First-principles data

InScYN3 (Imm2) / r2SCAN / cell volume (12 atoms): 155.6 Å³ / volume per atom: 12.97 Å³
V2CSi (R-3m) / PBE / cell volume (hexagonal axes): 139.1 Å³ / number of formula units Z: 3
PbMg2SiSb4 (I-4) / PET-OMat-S (machine-learned potential) / cell volume (16 atoms): 546.3 Å³ / volume per atom: 34.14 Å³
Cd5Y (Cmmm) / PBEsol / cell volume (Z = 2): 263.7 Å³
Al2Cu2Si5Se10 (C2) / r²SCAN+rVV10 / cell volume (38 atoms): 927.2 Å³
Hg2CdZn3Se4Te2 (Cm) / r²SCAN+rVV10 / cell volume (Z = 2): 655.7 Å³ / volume per atom: 27.32 Å³
Bi2Au3NaKCs (R3m) / PBEsol / cell volume (hexagonal axes, Z = 3): 720.0 Å³
LaOSe (P-3m1) / r²SCAN+rVV10 / cell volume: 135.9 Å³ / number of atoms in the cell: 6 / volume per atom: 22.65 Å³
Na (Im-3m) / PET-MAD-S 1.6 (machine-learned potential) / cell volume (2 atoms): 75.16 Å³
SnTlYI6 (P312) / HSE06 / cell volume: 423.4 Å³ / number of formula units Z: 1
Mn15KSe15I (Cm) / HSE06 / cell volume: 1739 Å³ / number of atoms in the cell: 64
SnSc2CdO6 (P-3m1) / rev-vdW-DF2 / cell volume: 131.3 Å³ / number of formula units Z: 1
AlCu2 (I4/mmm) / r2SCAN / cell volume (6 atoms): 73.56 Å³
rock-salt NaF (Fm-3m) / r2SCAN / cell volume (Z = 4): 96.20 Å³
Co3Fe2Ge (P-3m1) / r2SCAN / cell volume (12 atoms): 138.6 Å³
Sc2GeTe4 (C2/m) / r2SCAN / cell volume (14 atoms): 421.1 Å³
MoSnSSe3 (Pm) / rVV10 / cell volume (6 atoms): 145.8 Å³
NiYGeSi (Cmcm) / PET-OMat-S (machine-learned potential) / cell volume: 271.8 Å³ / number of formula units Z: 4 / volume per atom: 16.99 Å³
AgAuCa2 (P4/mmm) / BLYP / cell volume: 103.2 Å³ / number of atoms in the cell: 4
NiAs-type IrSn (P63/mmc) / optB88-vdW / cell volume (Z = 2): 80.97 Å³ / volume per atom: 20.24 Å³
Zr4InAl3C5Bi2 (P-6m2) / r2SCAN / cell volume (15 atoms): 247.5 Å³ / volume per atom: 16.50 Å³
Pd4Te (Fdd2) / r2SCAN / cell volume: 662.4 Å³ / number of atoms in the cell: 40 / volume per atom: 16.56 Å³
AuMgF7 (Imma) / r2SCAN / cell volume (Z = 4): 528.8 Å³
SnCu2Tl2S4 (Ibam) / vdW-DF3-opt2 / cell volume: 813.2 Å³ / number of atoms in the cell: 36 / volume per atom: 22.59 Å³